Calculated properties

Ga3O3(PO4) in R3m, No. 160 by r2SCAN+SOC -> r²SCAN bandgap including SOC 4.21 eV